DFT-r2SCAN predicts that tetragonal Nb₄Ru₅In in P4/mmm has an intensity reflection coefficient at 450 nm of 60 %, an intensity reflection coefficient at 550 nm of 57 %, an intensity reflection coefficient at 633 nm of 55 % and an intensity reflection coefficient at 650 nm of 54 %.

r²SCAN+rVV10 gives orthorhombic C₆H₁₄Cl₄N₄ in Pnnm an energy above the hull (EAH) of 131 meV/atom, a cohesive energy per atom of 4.10 eV/atom and a crystallographic density Dx of 1.68 g cm⁻³.

HSE06 with spin–orbit coupling gives trigonal GaGeAsS in P3m1 an intrinsic Seebeck coefficient along the a axis at 900 K of -689 uV/K and an undoped thermopower at 900 K with ∇T along c of 347 uV/K.

r²SCAN+U gives monoclinic AgCrF₄ in P2₁/c an average volume of silver atoms by Bader partitioning of 19.6 Å³, an average volume of chromium atoms by Bader partitioning of 7.5 Å³ and an average volume of fluorine atoms by Bader partitioning of 12.5 Å³.